First-principles data

Compound; Space group; Functional; Remark; Result; measured
In(SeO₃)Cl; No. 61; r²SCAN+rVV10; -; "entropy of lattice vibrations at 50 K 15.6 J/(mol K); entropy of lattice vibrations at 100 K 48.0 J/(mol K); entropy of lattice vibrations at 200 K 105.0 J/(mol K); entropy of lattice vibrations at 298 K 149.4 J/(mol K); entropy of lattice vibrations at 600 K 241.2 J/(mol K); entropy of lattice vibrations at 1000 K 314.4 J/(mol K)"; -
Na₃Hg₂; No. 136; r2SCAN; -; "distance to the convex hull 53 meV/atom; cohesive energy 1.01 eV atom⁻¹; density of states at the Fermi level 0.43 per eV per atom; Sommerfeld parameter γ from the bare DOS at EF 5.10 mJ/(mol K²); crystal density 5.77 g cm⁻³; E_form (SOC) -0.202 eV atom⁻¹"; density = 5.66 g/cm³ (Na3Hg2 type, X-ray density from lattice parameters), formation enthalpy = -22.2 kcal/mol
GeCl; No. 166; harmonic phonons in HSE06+D3 (as a correction to r²SCAN+rVV10's); relaxed again to a c axis 8% shorter than its try's; "HSE06 vibrational entropy S_vib at 298 K 75.2 J/(mol K); lattice heat capacity at 298 K from HSE06 harmonic phonons 45.6 J/(mol K); lowest phonon frequency at cell-doubling wavevectors (HSE06, negative if imaginary) 16 cm^-1; high-to-low edge ratio of the lowest-lying vibrational band gap with the HSE06 hybrid functional (1 for a gapless spectrum) 1.07; highest Γ-point phonon frequency without LO-TO splitting (HSE06) 435 cm^-1; frequency of the most unstable phonon mode in HSE06 (negative, or 0 if all modes are stable) 0 cm^-1"; -
CaPd2SnSb; P4/nmm; r2SCAN; -; "distance to the convex hull 53 meV/atom; cohesive energy 3.97 eV atom⁻¹; density of states at the Fermi level 0.48 per eV per atom; Sommerfeld parameter γ from the bare DOS at EF 5.65 mJ/(mol K²); crystal density 7.39 g cm⁻³; E_form (SOC) -0.751 eV atom⁻¹"; -